Simulation summary

We ran PBEsol+DMFT on CoNi5 [P4/mmm] (-0.8% uniaxial strain along [110]) and found that its linear specific heat coefficient γ is 132.42 mJ/(mol K²). When BaLiP [Cmcm, no. 63] is calculated with PBEsol, the constant-pressure heat capacity at room temperature is 69.33 J/(mol K) and the entropy at 298.15 K is 98.46 J/(mol K). We ran PBEsol+DMFT on sodium titanium disulfide (NaTiS2) [P-3m1, no. 164] (at 15 GPa) and found that its linear specific heat coefficient γ is 6.460 mJ/(mol K²). We ran PBEsol+DMFT on FeLuC2 [P4/nmm, no. 129] and found that its linear specific heat coefficient γ is 22.604 mJ/(mol K²).